[r2SCAN] HfRuRhSn (space group F-43m), Vac_Hf (q = 0), Hf-rich limit: formation energy before relaxation = 2.84 eV
[r2SCAN] ScNiC2 (space group P4/nmm), Vac_C (q = 0), 2c site (0.25, 0.25, 0.65), under C-rich conditions: formation energy before relaxation = 1.54 eV, variation of the total magnetic moment = 0.0 μB
[r2SCAN+rVV10] Cs2LiNbS4 (space group P-1), Vac_Nb (q = 0), Nb-rich limit (remark: ends as S on Nb's site beside a vacancy of S): formation energy before relaxation = 10.86 eV, variation of the total magnetic moment = 1 μB
[r2SCAN+rVV10] BiSb3S6 (space group P21/m), neutral Sb vacancy, site 2e at 0.97 0.25 0.69, Sb-rich: formation energy before relaxation = 3.63 eV
[r2SCAN] dimolybdenum nitride (Mo2N) (space group Pmmn), Vac_N (q = 0), N-rich limit: formation energy before relaxation = 2.09 eV, variation of the total magnetic moment = 0.0 μB
[r2SCAN] Ni21Zn2B20 (space group I4/mmm), Vac_B (q = 0), 16n position, fractional coordinates 0, 0.3, 0.35, B-rich chemical potential: formation energy before relaxation = 1.10 eV, variation of the total magnetic moment = 0.0 μB
[r2SCAN] calcium scandium oxide (CaSc2O4) (space group Pnma), Vac_O (q = 0), 4c site (0.08, 0.25, 0.58), under O-rich conditions: formation energy before relaxation = 7.15 eV, variation of the total magnetic moment = 0.0 μB
[r2SCAN] Ni2HfSb (space group P6_3/mmc), Vac_Sb (q = 0), Sb-rich limit: formation energy before relaxation = 3.33 eV
[r2SCAN] A15 Ta3Sn, Vac_Sn (q = 0), Sn-rich limit (remark: ends as Ta on Sn's site beside a vacancy of Ta): formation energy before relaxation = 4.74 eV, variation of the total magnetic moment = 0.0 μB
[r2SCAN] dibismuth trisulfate (Bi2(SO4)3) (space group C2/c), Vac_O (q = 0), 8f site at (0.15, 0.25, 0.58), O-rich conditions: formation energy before relaxation = 2.94 eV, variation of the total magnetic moment = 0.0 μB
[r2SCAN] Ni2GeSi (space group P2_1/m), Vac_Si (q = 0), Si-rich limit: formation energy before relaxation = 2.29 eV
[r2SCAN] La2MnZrS6 (space group P21/c), neutral La vacancy, La-rich: formation energy before relaxation = 9.23 eV, variation of the total magnetic moment = 1 μB
[r2SCAN] YRuSi (space group Pnma), neutral Si vacancy, Si-rich: formation energy before relaxation = 4.12 eV, variation of the total magnetic moment = 0.0 μB
[r2SCAN] chalcopyrite CGSe (space group I-42d), Vac_Se (q = 0), Se-rich limit: formation energy before relaxation = 3.92 eV, variation of the total magnetic moment = 0.0 μB
[r2SCAN] ZrSiS (space group P4/nmm), neutral Si vacancy, Si-rich: formation energy before relaxation = 2.12 eV, variation of the total magnetic moment = 0.0 μB
[r2SCAN] NaCuO (space group I4/mmm), Vac_Na (q = 0), Na-rich limit: formation energy before relaxation = 3.22 eV
[r2SCAN] SrRuO3 (space group I4/mcm), neutral Sr vacancy, Sr-rich: formation energy before relaxation = 6.81 eV, variation of the total magnetic moment = 1.9 μB
[r2SCAN] barium disilicate (BaSi2O5) (space group Pnma), Vac_O (q = 0), Wyckoff position 8d at (0.22, 0.05, 0.35), in the O-rich limit: formation energy before relaxation = 6.65 eV, variation of the total magnetic moment = 0.0 μB
[r2SCAN] C5A3 (C5A3), Vac_O (q = 0), 4a site (0, 0.13, 0.67), O-rich conditions: formation energy before relaxation = 6.73 eV, variation of the total magnetic moment = 0.0 μB
[r2SCAN+U] LaNiO3 (space group R-3c), Vac_Ni (q = 0), Ni-rich limit: formation energy before relaxation = 5.25 eV, variation of the total magnetic moment = -4 μB
[r2SCAN+U] chromium(IV) oxide (CrO2) (space group Pnma), Vac_O (q = 0), 4c site (0.46, 0.25, 0.3), under O-rich conditions: formation energy before relaxation = 2.92 eV, variation of the total magnetic moment = 2 μB
[r2SCAN] X1-gadolinium orthosilicate, Vac_Gd (q = 0), Wyckoff position 4e at (0.03, 0.12, 0.23), Gd-rich limit: formation energy before relaxation = 15.26 eV, variation of the total magnetic moment = 4 μB
[r2SCAN] V3S (space group P42/nbc), neutral S vacancy, S-rich: formation energy before relaxation = 4.15 eV, variation of the total magnetic moment = 0.0 μB
[r2SCAN] CoNiSi (space group Pnma), neutral Si vacancy, Si-rich: formation energy before relaxation = 2.77 eV, variation of the total magnetic moment = 0.6 μB